With r2SCAN, we obtain for Ca4Mn3RuSi4 (space group P-4m2) a volume of the conventional unit cell (12 atoms) of 242.3 Å³.
Calculations on AlNb5 (space group Cmmm, #65) with TM yield a volume of the conventional unit cell of 209.4 Å³, a number of atoms in the cell of 12 and a volume per atom of 17.45 Å³.
Calculations on GaP3N6 (space group P212121) with r2SCAN+rVV10 yield a volume of the conventional unit cell (Z = 4) of 438.8 Å³.
With PBEsol, we obtain for ZrAg2Sr2S5 (space group C2/m, #12) a volume of the conventional unit cell of 433.3 Å³, a number of atoms in the cell of 20 and a volume per atom of 21.66 Å³.
Calculations on K4Ce3PaS8 (space group R-3m) with r2SCAN+rVV10 yield a volume of the conventional unit cell (hexagonal axes, 48 atoms) of 1320 Å³.
Calculations on AlMo2W (space group Ama2, #40) with EAM (force field) yield a volume of the conventional unit cell of 264.1 Å³, a number of atoms in the cell of 16 and a volume per atom of 16.50 Å³.
With MACE-MPA-0 (machine-learned potential), we obtain for NiCaOS (space group Pmmm, #47) (remark: doubtful: it relaxed to a cell whose proportions differ from the given one's by over 8%) a volume of the conventional unit cell (Z = 1) of 68.09 Å³.
With SevenNet-l3i5 (machine-learned potential), we obtain for Zn2CoMn (space group I4/mmm, #139) (remark: doubtful: it relaxed to a cell whose proportions differ from the given one's by over 8%) a volume of the conventional unit cell of 102.5 Å³ and a number of formula units Z of 2.